Computed values

| crystal | space group | case | functional | electronic heat capacity coefficient [mJ/(mol K²)] |
|---|---|---|---|---|
| CoIr | R-3m | (10-11) surface plane, 9.1 Å film | PBEsol+DMFT | 22.14 |
| HfMoSe8Sn2 | C2/m | - | PBEsol+DMFT | 36.42 |
| Cu3MoTi4 | P4/mmm | - | PBEsol+DMFT | 47.328 |
| Se8V3W | Cm | - | PBEsol+DMFT | 39.55 |
| RuFeIr3 | - | (001) film, about 10 Å thick (on the ordered crystal's own axes), with Co for the outermost Ir | PBEsol+DMFT | 32.430 |
| 1T-VS2 | P-3m1 | - | PBEsol+DMFT | 9.957 |
| FeLaSi2 | C2/m | - | PBEsol+DMFT | 11.472 |
| CaCo3NbTa | I4/mmm | - | PBEsol+DMFT | 29.190 |
| Re3TaTi | Fmm2 | at 10 GPa | PBEsol+DMFT | 7.405 |
| AlCNi2Ru | P4/mmm | - | PBEsol+DMFT | 6.420 |
| Cu3Ni4 | I4/mmm | (100) surface plane, 3.7 Å film | PBEsol+DMFT | 226.45 |
| CuFe2Zr3 | P4/mmm | - | PBEsol+DMFT | 12.846 |